First-principles data

| Formula | Space group | Functional | Result |
|---|---|---|---|
| IrMgB | P6₂22 | r2SCAN | cell volume 227.2 Å³; number of formula units Z 6; volume per atom 12.62 Å³ |
| Cd2Hg2SSe3 | Pm | HISS | cell volume 222.2 Å³; number of formula units Z 1; volume per atom 27.78 Å³ |
| Ti₃Hf₂N₄ | P-3m1 | r2SCAN | cell volume (Z = 1) 103.1 Å³ |
| Sb₆WO₁₂ | R-3 | HSE06 | cell volume (hexagonal axes, Z = 3) 970.6 Å³; volume per atom 17.03 Å³ |
| Al₅GaTiSc | P4/mmm | r2SCAN | cell volume (8 atoms) 129.4 Å³ |
| ScCm2NbO7 | Imma | r2SCAN | cell volume 583.9 Å³; number of atoms in the cell 44 |
| GaYLaGe | C2 | r²SCAN+SOC | cell volume (8 atoms) 203.6 Å³; volume per atom 25.45 Å³ |
| Al₂Si₄Se₁₁ | P-1 | r²SCAN+D3(BJ) | cell volume 467.8 Å³; number of formula units Z 1 |